DFT results

NiSn2 [I4/mcm, no. 140] | r²SCAN | average volume per atom 18.8 Å³ per atom